Simulation summary

compound; symmetry; system; functional; remark; result
Y2PtGe2; C2/m; -; r2SCAN meta-GGA; -; states at Fermi level with spin-orbit coupling 0.53 per eV per atom
La0.6Al0.4O1.29N0.14/4H-SiC stack; -; -; r²SCAN with hybrid band edges; a learned potential made the glass; hole barrier 1.19 eV
Na2PdO2; Immm; Pd self-interstitial, in the growth that favours it most; r²SCAN with HSE06 band edges; further charges may be stable; formation energy with Fermi level in mid gap 3.24 eV
Li2NbF6; P-31m; -; r2SCAN meta-GGA; -; mean electron effective mass 31.00 electron masses
La2Rh2H5; Imma; -; r2SCAN meta-GGA; -; "mean Bader charge (La) 1.63 e; mean Bader charge (Rh) -0.66 e; mean Bader charge (H) -0.39 e"
K2DyHoO4; P2/m; -; r2SCAN meta-GGA; -; "hole mass (along b) 1.5 m_e; hole mass (along a) 1.5 m_e; hole mass (normal to the ab plane) 7.1 m_e"
KNaCd3O4; Cm; -; r2SCAN meta-GGA; -; "electrons per atom (filled shells, K 3p) 6.0; band centre from the valence band top (filled shells, K 3p) -12.75 eV; electrons per atom (filled shells, Cd 4d) 9.9; band centre from the valence band top (filled shells, Cd 4d) -6.73 eV; electrons per atom (filled shells, O 2p) 5.3; band centre from the valence band top (filled shells, O 2p) -1.56 eV"
Sc2O2S; P63/mmc; at 600 K; r2SCAN meta-GGA; -; "lattice thermal conductivity within one 100 nm grain (a) 6.6 W/(m K); lattice thermal conductivity within one 100 nm grain (b) 6.6 W/(m K); lattice thermal conductivity within one 100 nm grain (c) 4.4 W/(m K)"